DFT results

[r2SCAN with HSE06 band edges] ZrAuIn [F-43m], Zr vacancy: transition level above valence band (0/-1) = 0.19 eV, transition level below conduction band (0/-1) = 0.49 eV
[DFT-r2SCAN] alpha-quartz GeO2 [P3121], Al on Ge's site next to N on O's site (remark: Al_Ge–N_O(+2) has rearranged away from the named sites; the host may rearrange around Al_Ge–N_O(+2)): transition level above valence band (+2/+1) = 0.46 eV
[DFT-HSE06] 3R-AgRhO2, H at an interstitial site (H_i) (remark: further charges may be stable): transition level above valence band (+1/-1) = 1.51 eV, transition level below conduction band (+1/-1) = 0.60 eV
[DFT-HSE06] alpha-bismuth arsenate, substitutional F impurity at the O site (F_O), on the 4e position, fractional coordinates 0.16, 0.5, 0.24: transition level above valence band (+1/-1) = 2.79 eV, transition level below conduction band (+1/-1) = 2.03 eV
[DD-RSH-CAM] BaLaAuSeS2 [Cmcm, orthorhombic], S vacancy (V_S) (remark: further charges may be stable): transition level above valence band (+2/0) = 1.11 eV, transition level below conduction band (+2/0) = 1.61 eV
[DD-RSH-CAM] zinc thiogallate (ZnGa2S4) [P-42m, tetragonal], S antisite on the Zn site (S_Zn): transition level above valence band (+1/0) = 1.07 eV, transition level below conduction band (+1/0) = 2.69 eV, transition level above valence band (0/-2) = 2.66 eV, transition level below conduction band (0/-2) = 1.10 eV
[DFT-HSE06] AgSnO(PO4) [C2/c, monoclinic], interstitial Ag (Ag_i) (remark: further charges may be stable): transition level above valence band (+1/0) = 3.14 eV, transition level below conduction band (+1/0) = 0.06 eV
[DFT-r2SCAN] anatase TiO2 [I41/amd], Ti vacancy (remark: the host may rearrange around v_Ti(0)): transition level above valence band (0/-4) = 1.07 eV
[DFT-HSE06] 2H-tungsten disulfide [P63/mmc, hexagonal], vacancy–N complex (V_W–N_S) (remark: N_S–v_W(-3) may not be converged): transition level above valence band (-2/-3) = 1.30 eV, transition level below conduction band (-2/-3) = 0.21 eV
[r2SCAN+rVV10 with HSE06 band edges] Zn3In2Se6 [R3], Se vacancy, site 3a at 0 0 0.3 (remark: further charges may be stable): transition level above valence band (+2/0) = 1.02 eV, transition level below conduction band (+2/0) = 0.86 eV
[PBE0] m-hafnium oxide, S–N complex (S_O–N_O) (remark: a level of N_O–S_O may be missing): transition level above valence band (+1/-1) = 3.30 eV
[DFT-r2SCAN] monoclinic zirconia [P21/c, monoclinic], vacancy–Nb complex (V_Zr–Nb_Zr) (remark: the host may rearrange around Nb_Zr–v_Zr(0)): transition level above valence band (0/-3) = 1.04 eV
[DFT-HSE06] SiS2-type beryllium iodide, I vacancy (V_I): transition level above valence band (+1/0) = 2.52 eV, transition level below conduction band (+1/0) = 2.25 eV, transition level above valence band (0/-1) = 3.37 eV, transition level below conduction band (0/-1) = 1.41 eV
[r2SCAN+rVV10 with HSE06 band edges] thallium bismuth sulfide (TlBiS2) [R-3m, rhombohedral], substitutional Pb impurity at the Bi site (Pb_Bi): transition level above valence band (0/-1) = 0.00 eV, transition level below conduction band (0/-1) = 0.83 eV
[r2SCAN with HSE06 band edges] ordered Ba0.5Ca0.5O [Pnma, orthorhombic], substitutional Ce impurity at the Ca site (Ce_Ca) (remark: further charges may be stable): transition level above valence band (+2/+1) = 2.43 eV, transition level below conduction band (+2/+1) = 1.84 eV, transition level above valence band (+1/0) = 3.87 eV, transition level below conduction band (+1/0) = 0.39 eV
[DFT-HSE06] low quartz (silica), B–As complex (B_Si–As_Si) (remark: the host may rearrange around As_Si–B_Si(-2)): transition level above valence band (0/-2) = 5.35 eV, transition level below conduction band (0/-2) = 2.44 eV
[r2SCAN with HSE06 band edges] ScIn(BO3)2 [R-3, rhombohedral], B vacancy (V_B): transition level above valence band (+2/+1) = 1.21 eV, transition level below conduction band (+2/+1) = 4.76 eV, transition level above valence band (+1/-1) = 2.51 eV, transition level below conduction band (+1/-1) = 3.47 eV, transition level above valence band (-1/-2) = 2.75 eV, transition level below conduction band (-1/-2) = 3.22 eV
[r2SCAN+rVV10 with HSE06 band edges] In6Se7 [P21/m], Se vacancy, site 2e at 0.16 0.25 0.49 (remark: further charges may be stable): transition level above valence band (+2/0) = 0.26 eV, transition level below conduction band (+2/0) = 0.05 eV
[DFT-HSE06] rock-salt strontium oxide, substitutional La impurity at the Sr site (La_Sr) (remark: further charges may be stable): transition level above valence band (+1/0) = 4.77 eV, transition level below conduction band (+1/0) = 0.02 eV
[DFT-HSE06] 2H-molybdenum disulfide [P63/mmc, hexagonal], substitutional Na impurity at the Mo site (Na_Mo): transition level above valence band (0/-1) = 0.16 eV, transition level below conduction band (0/-1) = 1.29 eV, transition level above valence band (-1/-2) = 0.97 eV, transition level below conduction band (-1/-2) = 0.48 eV
[DFT-HSE06] pre-perovskite PbTiO3 [I4/m], Ti vacancy: transition level above valence band (+2/0) = 0.64 eV, transition level below conduction band (+2/0) = 2.87 eV, transition level above valence band (0/-2) = 1.48 eV, transition level below conduction band (0/-2) = 2.04 eV, transition level above valence band (-2/-4) = 2.08 eV, transition level below conduction band (-2/-4) = 1.43 eV
[DD-RSH-CAM] beta-magnesium pyrophosphate, substitutional C impurity at the O site (C_O), 2c site (0, 0, 0.5): transition level above valence band (+2/+1) = 2.82 eV, transition level below conduction band (+2/+1) = 7.29 eV, transition level above valence band (-1/-2) = 6.22 eV, transition level below conduction band (-1/-2) = 3.89 eV
[r2SCAN+rVV10 with HSE06 band edges] bismuth thiophosphate (BiPS4) [Ibca, orthorhombic], interstitial S (S_i): transition level above valence band (+2/0) = 1.23 eV, transition level below conduction band (+2/0) = 1.05 eV, transition level above valence band (0/-2) = 2.11 eV, transition level below conduction band (0/-2) = 0.18 eV
[r2SCAN with HSE06 band edges] CaGe2O5 [Pbam], Al on Ge's site, site 4e at 0 0 0.25 (remark: further charges may be stable): transition level above valence band (0/-1) = 1.35 eV, transition level below conduction band (0/-1) = 3.53 eV